DFT results

Rh14IrCu (Amm2)
functional: r²SCAN
ħω_p: 4.94 eV
√⟨v_F²⟩: 3.01 ×10⁵ m/s
ρ_0 × λ: 6.82 ×10⁻¹⁶ Ω m²
lowest plasma frequency ω_p: 4.10 eV
Drude plasma energy (maximum over directions): 5.33 eV
best-axis ρλ: 6.00 ×10⁻¹⁶ Ω m²

DyPdIn (P-62m)
functional: r²SCAN
V/N: 21.6 Å³/atom